Computed values

| Crystal | Symmetry | System | Functional | Maximum PF/τ at room temperature [×10¹⁰ W/(m K² s)] | Maximum PF/τ at 600 K [×10¹⁰ W/(m K² s)] | Maximum PF/τ at 900 K [×10¹⁰ W/(m K² s)] |
|---|---|---|---|---|---|---|
| Ba3Bi2TeO9 | P-3c1, #165 | hole-type charge carriers | HSE06+SOC | 17 | 25 | 29 |